Simulation summary

Task: estimate the r²SCAN+rVV10 result for Sc2Sn3Br12 in Ia-3d.
Answer: volume of the conventional unit cell 3992 Å³ and number of atoms in the cell 136

Q: What does r2SCAN meta-GGA give for V3CrRu4 in Im-3m (remark: doubtful)?
A: The unit cell volume is 215.4 Å³ and the number of formula units Z is 2.

Q: What does r2SCAN meta-GGA give for Tl2ZnS2 in Ibam?
A: The cell volume V is 525.2 Å³ and the number of atoms in the cell is 20.

Task: estimate the r²SCAN+D4 result for columbite-type MgNb2O6.
Answer: conventional cell volume (Z = 4) 405.7 Å³

Task: estimate the SCAN result for Cs4SiI3 in I-43m.
Answer: cell volume V (Z = 8) 3471 Å³ and volume per atom 54.24 Å³

Q: What does r2SCAN meta-GGA give for VO(PO4) in P4/n?
A: The unit cell volume is 159.5 Å³ and the number of atoms in the cell is 14.

Task: estimate the r2SCAN meta-GGA result for InAl4N3As2 in I-4m2.
Answer: unit cell volume (Z = 2) 302.8 Å³

Q: What does DFT (PBEsol) give for AgAuIn4 in Ama2?
A: The cell volume (48 atoms) is 1070 Å³.

Q: What does DFT (PBEsol) give for Ge3As4 in P6_3/m?
A: The volume of the unit cell is 368.3 Å³ and the number of formula units Z is 2.

Q: What does vdW-DF-cx give for C40 NbSi2?
A: The unit-cell volume (9 atoms) is 130.9 Å³.

Q: What does TPSS give for SnGe5Si2 in Cmm2?
A: The volume of the conventional unit cell is 387.1 Å³ and the number of atoms in the cell is 16.

Task: estimate the DFT (PBEsol) result for In2Ru in P4/mmm.
Answer: unit cell volume 61.89 Å³ and number of atoms in the cell 3

Task: estimate the r²SCAN+U result for Sr2Fe2O5 in I4/mmm.
Answer: unit cell volume (Z = 2) 241.6 Å³ and volume per atom 13.42 Å³

Q: What does DFT (PBEsol) give for Si5C3 in P-43m?
A: The volume of the conventional unit cell (Z = 1) is 99.87 Å³.

Task: estimate the DFT (PBEsol) result for Hg2MgZn3Se6 in Cm.
Answer: volume of the conventional unit cell (48 atoms) 1201 Å³

Task: estimate the r²SCAN+rVV10 result for K2ThS3 in C2/m.
Answer: cell volume 686.2 Å³ and number of formula units Z 4